When BaSr$_2$Bi$_2$ (No. 164) is calculated with r2SCAN+rVV10, the energy above hull is 6 meV/atom, the cohesive energy is 3.37 eV/atom, the density is 5.54 g/cm³ and the formation energy with spin-orbit coupling is -1.111 eV/atom. We ran r2SCAN+rVV10 on LaSAt (No. 166) and found that its energy above hull is 0.0 meV/atom, its density is 5.81 g/cm³ and its formation energy with spin-orbit coupling is -2.032 eV/atom. When RbUI4 (C2/m) is calculated with r2SCAN+rVV10, the energy above hull is 80 meV/atom, the cohesive energy is 3.46 eV/atom, the density is 4.84 g/cm³ and the formation energy with spin-orbit coupling is -1.298 eV/atom. When TiOCl (titanium(III) oxide chloride) (No. 59) is calculated with r2SCAN+U+rVV10, the energy above hull is 0.0 meV/atom and the density is 3.21 g/cm³. Experiment gives it a density of 3.14 g/cm³ (FeOCl type, 293 K, pycnometry). We ran r2SCAN+U on NpAmO$_3$ (No. 62) and found that its energy above hull is 22 meV/atom and its density is 11.17 g/cm³. When UOIBr (No. 7) is calculated with r2SCAN+rVV10, the energy above hull is 0.0 meV/atom, the cohesive energy is 5.17 eV/atom, the density is 7.41 g/cm³ and the formation energy with spin-orbit coupling is -2.222 eV/atom. When Mo2OF8 (C2/m) is calculated with r2SCAN+U+rVV10, the energy above hull is 76 meV/atom and the density is 3.66 g/cm³. When Li$_2$SrOsCl$_8$ (No. 2) is calculated with r2SCAN+rVV10, the energy above hull is 77 meV/atom, the cohesive energy is 3.67 eV/atom, the density is 3.33 g/cm³ and the formation energy with spin-orbit coupling is -1.652 eV/atom. When In2VF6 (P21/c) is calculated with DFT (r2SCAN), the energy above hull is 93 meV/atom, the cohesive energy is 4.25 eV/atom and the density is 4.29 g/cm³. We ran r2SCAN+rVV10 on C$_{12}$H$_{24}$N$_2$O$_2$ (No. 14) and found that its energy above hull is 113 meV/atom, its cohesive energy is 4.33 eV/atom and its density is 1.29 g/cm³. When CsRbMnF$_6$ (No. 216) is calculated with r2SCAN+U, the energy above hull is 7 meV/atom and the density is 3.85 g/cm³. When Bi3Mg2Nb3O14 (R-3m) is calculated with DFT (r2SCAN), the energy above hull is 68 meV/atom, the cohesive energy is 5.51 eV/atom, the density is 6.94 g/cm³ and the formation energy with spin-orbit coupling is -2.288 eV/atom. When Na$_2$BiInSe$_4$ (No. 10) is calculated with r2SCAN+rVV10, the energy above hull is 14 meV/atom, the cohesive energy is 3.21 eV/atom, the density is 5.67 g/cm³ and the formation energy with spin-orbit coupling is -0.883 eV/atom. We ran DFT (r2SCAN) on Rb2Cr4O13 (P21/c) and found that its energy above hull is 20 meV/atom, its cohesive energy is 4.63 eV/atom and its density is 3.03 g/cm³. We ran DFT (r2SCAN) on CrRuIrAl (F-43m) and found that its energy above hull is 0.0 meV/atom, its cohesive energy is 5.72 eV/atom, its density is 11.58 g/cm³ and its formation energy with spin-orbit coupling is -0.586 eV/atom. We ran r2SCAN+U+rVV10 on Rb$_3$MnBr$_5$ (No. 140) and found that its energy above hull is 13 meV/atom and its density is 3.81 g/cm³.